At the r2SCAN+U level, MnVO₄ [Cc] shows a volume of the unit cell (24 atoms) of 252.2 Å³. According to r2SCAN+rVV10, ScGeSe₃ [Cmc2₁] has a volume of the unit cell (20 atoms) of 478.8 Å³. According to DFT-r2SCAN, ZrTi₂As [Cmcm] has a volume of the unit cell (16 atoms) of 285.3 Å³ and a volume per atom of 17.83 Å³. At the DFT-r2SCAN level, Fe₄CoB₂P [I4/mcm] shows a volume of the unit cell (32 atoms) of 302.7 Å³ and a volume per atom of 9.460 Å³. According to DFT-PBE, Ni₂InSb [Pmn2₁] has a volume of the unit cell (Z = 2) of 137.0 Å³. At the r2SCAN+rVV10 level, Fe2Ga2S5 [P-3m1] (remark: not the ground state) shows a volume of the unit cell of 171.1 Å³ and a number of atoms in the cell of 9. At the DFT-PBEsol level, ZrAgGe [I4/mmm] shows a volume of the unit cell of 214.8 Å³, a number of atoms in the cell of 12 and a volume per atom of 17.90 Å³. According to DFT-PBEsol, Hf₄Ta₃NbRe₄ [P2/m] has a volume of the unit cell of 216.7 Å³ and a number of formula units Z of 1. According to DFT-r2SCAN, BaSb₂Te₅ [P4/mmm] has a volume of the unit cell (8 atoms) of 279.9 Å³. According to GAM, La4Pb3SiO4 [I4mm] has a volume of the unit cell of 591.4 Å³, a number of formula units Z of 2 and a volume per atom of 24.64 Å³. According to DFT-PBEsol, Y₂Se₃ [R-3c] has a volume of the unit cell (hexagonal axes, Z = 6) of 839.8 Å³ and a volume per atom of 27.99 Å³. According to r2SCAN+rVV10, Hf₄AsTe₅ [C2/m] has a volume of the unit cell of 531.0 Å³ and a number of atoms in the cell of 20. According to DFT-PBEsol, HgAl₃GaSb₄Te [Pm] has a volume of the unit cell of 601.6 Å³ and a number of atoms in the cell of 20. At the DFT-r2SCAN level, YIn₄GaN₆ [C2/m] shows a volume of the unit cell of 300.0 Å³, a number of formula units Z of 2 and a volume per atom of 12.50 Å³. At the DFT-HSE06 level, Ta₂V₄O₉ [P-3c1] shows a volume of the unit cell of 333.6 Å³ and a number of atoms in the cell of 30. At the DFT-r2SCAN level, Ag₂CdSiTe₄ [I-4] shows a volume of the unit cell of 505.9 Å³ and a number of formula units Z of 2.